Simulation summary

With r²SCAN, we obtain for MnAl2Sn (P-1) a volume of the unit cell of 1565 Å³ and a number of formula units Z of 20.
Calculations on NiLuP (F-43m) with GGA-PBE yield a volume of the conventional unit cell (Z = 4) of 202.6 Å³.
With CHGNet 0.3.0 (machine-learned potential), we obtain for BaHfAs2O8 (P-3m1) a volume of the conventional unit cell of 205.1 Å³, a number of formula units Z of 1 and a volume per atom of 17.09 Å³.
Calculations on MgTiO3 (Cmcm) with r²SCAN yield a volume of the conventional unit cell (Z = 4) of 193.0 Å³.
With r2SCAN+SOC, we obtain for Al3PtW2 (R-3m) a volume of the conventional unit cell (hexagonal axes) of 262.8 Å³, a number of formula units Z of 3 and a volume per atom of 14.60 Å³.
With SevenNet-l3i5 (machine-learned potential), we obtain for Ga2Pd2Lu (I4/mmm) a unit cell volume of 184.5 Å³ and a number of atoms in the cell of 10.
Calculations on HfZrTi2S8 (P422) with PET-MAD-S 1.6 (machine-learned potential) yield a cell volume V of 235.6 Å³ and a number of formula units Z of 1.
With GGA-PBEsol, we obtain for CuCdSn2O6 (R3) a cell volume (hexagonal axes) of 362.8 Å³ and a number of atoms in the cell of 30.